Calculated properties

| crystal | symmetry | case | functional | electrons' deformation potential [eV] |
|---|---|---|---|---|
| B3 beryllium telluride | - | temperature: 900, bands: hse06, carriers: electrons, doping: 19 | strained cells' levels (r2SCAN, without spin-orbit coupling) | 2.8 |
| ReTeSe | F-43m | - | strained cells' levels (r2SCAN, without spin-orbit coupling) | 1.7 |